1. MnCs2P2Se6 (P2_1/c, #14): r2SCAN+rVV10 unit-cell volume (Z = 2) 656.0 Å³
2. AuIn4Sb5 (I-4, #82): r2SCAN meta-GGA unit-cell volume 677.5 Å³, number of formula units Z 2
3. B2 CoFe (Pm-3m): PET-OMat-S (machine-learned potential) unit cell volume 22.96 Å³, number of atoms in the cell 2
4. Cu2Sr5O8 (I4/mmm, #139): r2SCAN meta-GGA volume of the unit cell (Z = 2) 424.2 Å³
5. LaScCd2In2 (P3m1): DFT (PBEsol) cell volume 146.6 Å³, number of formula units Z 1, volume per atom 24.43 Å³
6. HfSnO3 (R-3, #148): rev-vdW-DF2 cell volume (hexagonal axes) 517.3 Å³, number of atoms in the cell 30
7. Ti2HfScC4 (P2/m, #10): SevenNet-l3i5 (machine-learned potential) unit-cell volume (Z = 1) 90.90 Å³
8. Al2Ir (P4/mmm): DFT-LDA unit-cell volume 49.61 Å³, number of formula units Z 1, volume per atom 16.54 Å³
9. NiRhV4Ta2 (Pm, #6): DFT (PBEsol) cell volume V (8 atoms) 111.8 Å³
10. tetragonal SiS2: r2SCAN meta-GGA cell volume (Z = 4) 267.8 Å³
11. MnMoN2 (P-6m2): MACE-MPA-0 (machine-learned potential) (remark: not the ground state) volume of the unit cell (4 atoms) 36.86 Å³
12. Ru3NbTaCa (I4/mmm, #139): DFT (PBEsol) unit-cell volume (Z = 4) 403.2 Å³